When amorphous Ge32As13Te55 is calculated with r²SCAN (remark: a learned potential made the glass), the ε(0) is 23.097.
When a-Ge₁₆Sb₁₈P₁₅Te₅₁ is calculated with r²SCAN (remark: a learned potential made the glass), the ε(0) is 38.5.
We ran r²SCAN on a-Si₁₁Se₃₉S₅₀ (remark: a learned potential made the glass) and found that its ε(0) is 5.502.
When amorphous Hf61Ta39 oxide is calculated with r²SCAN (remark: a learned potential made the glass), the ε(0) is 18.464.
We ran r²SCAN on amorphous 52.7Ta₂O₅·29TiO₂·18.3SrO (remark: a learned potential made the glass) and found that its ε(0) is 18.568.
We ran r²SCAN on a-Zr₀.₅₄Al₀.₄₆O₀.₇₉₅N₀.₆₅ (remark: a learned potential made the glass) and found that its ε(0) is 20.694.
We ran r²SCAN on amorphous 85.1SiO₂·14.9La₂O₃ (remark: a learned potential made the glass) and found that its ε(0) is 8.361.
When amorphous 54Ta₂O₅·46Nb₂O₅ is calculated with r²SCAN (remark: a learned potential made the glass), the ε(0) is 19.479.
When amorphous Si61Sr39 oxynitride with 14% N is calculated with r²SCAN (remark: a learned potential made the glass), the ε(0) is 8.632.